Computed values

[r2SCAN] digallium pentatelluride (Ga2Te5) (Cc) (remark: signs depend on the cell's orientation): SHG coefficient d33 = 318 pm/V, SHG coefficient d31 = 197 pm/V, SHG coefficient d11 = -10.9 pm/V, SHG coefficient d32 = 0.84 pm/V, SHG coefficient d13 = -0.76 pm/V, SHG coefficient d12 = -0.47 pm/V
[r2SCAN+rVV10] RhSnS4 (C2/m): partial DOS of Rh 4d states at EF per eV and Rh atom = 0.95, partial DOS of Sn 5s states at EF per eV and Sn atom = 0.013, partial DOS of Sn 5p states at EF per eV and Sn atom = 0.044, partial DOS of S 3p states at EF per eV and S atom = 0.71
[r2SCAN] monazite-type bismuth(III) arsenate, (001) surface plane, terminated by O over 2 O: shift of the outer O atoms toward the vacuum, relative to the slab midplane = 0.00 Å
[r2SCAN] BaAg2Sn2 (I4/mmm): plasma frequency ωp = 5.18 eV, rms band velocity at the Fermi level = 8.88 ×10⁵ m/s, product of resistivity and mean free path = 16.7 ×10⁻¹⁶ Ω m², minimum unscreened plasma frequency = 4.66 eV, ωp,max = 6.08 eV, product of resistivity and electron mean free path along the most favourable axis = 13.3 ×10⁻¹⁶ Ω m²
[r2SCAN+rVV10] C8H7N3O4 (P-1): bulk modulus = 19 GPa
[HSE06] ScAl3AsS3 (Immm) (remark: doubtful: the cell and its end members may not have kept one structure): Sc4AsS3–Al4AsS3 mixing energy (I4/mmm endmembers as reference) = 90.03 meV per atom
[PBEsol] Al3AsSb2 (Imm2), pressure: 3 GPa (remark: without LO-TO splitting): highest phonon wavenumber at q = 0 (without LO–TO splitting) = 364 cm-1
[r2SCAN+rVV10] Pt2SnS6 (C2/m): √⟨u_a²⟩ of S at 298 K = 0.093 Å, rms displacement of S along the b axis at 298 K = 0.079 Å, r.m.s. amplitude of thermal vibration of S along the c-axis at T = 298 K = 0.087 Å
[r2SCAN with HSE06 band edges] silver pyrotungstate (Ag2W2O7) (P-1), Cl_O center, atomic position 2i: 0.17, 0.51, 0.7: spectral width of the emission at T = 300 K (h⁺ capture, initial q = 0) = 0.51 eV
[r2SCAN] gadolinium oxyselenide (Gd2O2Se) (P-3m1), T/K = 300: frequency at 50% cumulative lattice thermal conductivity for 100 nm grains = 89 cm-1, frequency at 90% cumulative lattice thermal conductivity for 100 nm grains = 145 cm-1
[r2SCAN+D3] α-nitrate of potash (Pnma): E_form = -1.09 eV per atom [expt.: formation enthalpy = -494.5 kJ/mol (niter, 298 K)]
[HSE06] BaZnSi (P6_3/mmc): calculated energy gap = 0.00 eV